Calculated properties

PdS2Cl6 (P-1); r2SCAN+D3(BJ); lowest optical phonon at the zone centre (negative if imaginary) 55.23 cm⁻¹
TaVCo2Sb2 (tantalum vanadium cobalt antimonide) (P-4m2); MACE-MPA-0 (machine-learned potential); lowest optical phonon at the zone centre (negative if imaginary) 96.52 cm⁻¹
KGaGe (potassium gallium germanide) (P6_3/mmc), using the KGaSi cell parameters; DFT (PBEsol); lowest optical phonon at the zone centre (negative if imaginary) 43.36 cm⁻¹
Ta10MoW (C2/m), +1.5% biaxial strain in the (001) plane, other dimensions held; r2SCAN meta-GGA; lowest optical phonon at the zone centre (negative if imaginary) 61.72 cm⁻¹
Zr2HgN (zirconium mercury nitride) (Cmcm); DFT (PBEsol); lowest optical phonon at the zone centre (negative if imaginary) 51.40 cm⁻¹
CaMgSe2 (P4/mmm); optB88-vdW; lowest optical phonon at the zone centre (negative if imaginary) 75.90 cm⁻¹
Ti2Al (P63/mmc); HSE06 hybrid DFT; lowest optical phonon at the zone centre (negative if imaginary) 121.5 cm⁻¹
Co-Ni-Zn compound CoNi2Zn (R-3m); r2SCAN meta-GGA (remark: doubtful); lowest optical phonon at the zone centre (negative if imaginary) 88.91 cm⁻¹
TiCuZnGe (titanium copper zinc germanide) (Pmmm); DFT (PBEsol); lowest optical phonon at the zone centre (negative if imaginary) 128.4 cm⁻¹
Pt2Cu2Al (I4/mmm), on the lattice of Co2Cu2Al; PET-OMat-S (machine-learned potential); lowest optical phonon at the zone centre (negative if imaginary) 112.7 cm⁻¹
InCuSTe (I2_12_12_1); DFT (PBEsol); lowest optical phonon at the zone centre (negative if imaginary) 56.24 cm⁻¹
Cd4SSeTe2 (Cm); DFT (PBEsol); lowest optical phonon at the zone centre (negative if imaginary) 28.95 cm⁻¹
CsRb2Br3 (P-3m1); N12; lowest optical phonon at the zone centre (negative if imaginary) 33.72 cm⁻¹; mean electronic relative permittivity 2.446; long-wavelength refractive index (mean over directions) 1.564; birefringence (extraordinary less ordinary index) 0.003
Ni-In compound Ni2In (C2/m); MACE-MPA-0 (machine-learned potential); lowest optical phonon at the zone centre (negative if imaginary) 93.78 cm⁻¹
PtGe2 (Pnnm); HSE12s; lowest optical phonon at the zone centre (negative if imaginary) 75.45 cm⁻¹
Zr5Hg (P4/mmm), on the lattice of Zr5Zn; DFT (PBEsol); lowest optical phonon at the zone centre (negative if imaginary) 55.04 cm⁻¹